Simulation summary

compound & space group & case & theory & result \\
\hline
CuHgSeBr & Pmma, no. 51 & - & r²SCAN+rVV10 shifted to the HSE06 gap & calculated absorption onset relative to the band gap 0.20 eV; energy at which direct absorption first reaches 10 per micrometre 2.68 eV; linear absorption coefficient (direct transitions, 589 nm) 2.6 per μm; photovoltaic efficiency limit of a 0.5 μm film from direct optical transitions 19.9 % \\
Na2PbHgCl6 & R3, no. 146 & +1.5% [1-100] uniaxial strain & r2SCAN meta-GGA & E_strain 0.359 meV per atom; uniaxial normal stress (compression negative) 0.286 GPa \\
Cu3GeS4 & I-42m, no. 121 & - & r2SCAN meta-GGA & average volume of copper atoms by Bader partitioning 13.2 Å³; average volume of germanium atoms by Bader partitioning 13.4 Å³; average volume of sulfur atoms by Bader partitioning 22.7 Å³ \\
Ti3NiPd3 & C2/m, no. 12 & - & r2SCAN meta-GGA & mean atoms-in-molecules (AIM) charge on Ti 1.34 e; mean atoms-in-molecules (AIM) charge on Ni -0.76 e; mean atoms-in-molecules (AIM) charge on Pd -1.09 e \\